Computed values

crystal, space group, theory, remark, result
Ir₂NbO₈V, Immm, TM, another spin order may be lower, total spin moment per formula unit 0.93 μB
Ba2OBr2, Ibam, r2SCAN+rVV10, -, net moment 0.00 μB/formula unit